r²SCAN+rVV10 predicts that SrCa2BiN (P4/mmm) (temp. 300 K) has a 50% quantile of the κL-weighted phonon frequency distribution of 72 cm^-1 and a 90% quantile of the κL-weighted phonon frequency distribution of 256 cm^-1.
r²SCAN+rVV10 predicts that amorphous B53Si47 oxynitride with 45% N (remark: a learned potential made the glass) has a longitudinal wave velocity of 7.16 km/s and a transverse elastic wave velocity of 4.09 km/s.
GGA-PBEsol predicts that TaTiW2 (Pmma) (m/n superlattice, m = 2, n = 2) has an atomic volume of 16.1 Å3/atom.
r²SCAN predicts that VFe5Pt6 (Cmmm) has a size of the spin moment per vanadium atom with spin-orbit interaction included of 1.70 Bohr magnetons, a size of the spin moment per iron atom with spin-orbit interaction included of 3.25 Bohr magnetons, a size of the spin moment per platinum atom with spin-orbit interaction included of 0.32 Bohr magnetons and a net μ_spin (SOC) of 15.59 μB per formula unit.
r²SCAN predicts that NaGaO2 (R-3m) has a highest infrared-active longitudinal optical mode frequency of 631 cm^-1.
HSE predicts that Ag3IrF6 (P21/c) has a theoretical E_gap of 2.00 eV.
r²SCAN+rVV10 predicts that K2NaAcBr6 (P21/c) has a Na–Br nearest-neighbor distance of 2.93 angstrom, an Ac–Br nearest-neighbor distance of 3.02 angstrom and a K–Br nearest-neighbor distance of 3.26 angstrom.
SevenNet-l3i5 (machine-learned potential) predicts that LiLa2RuO6 (C2/m) (remark: not the ground state) has a G_VRH of 40.52 GPa, a VRH-averaged elastic modulus E of 106.0 GPa, a Poisson's ratio (Hill) of 0.308, a longitudinal wave speed cL in a polycrystal of 4.793 km/s, a polycrystalline shear wave velocity of 2.524 km/s and an elastic-constant Debye temperature TD of 361.3 K.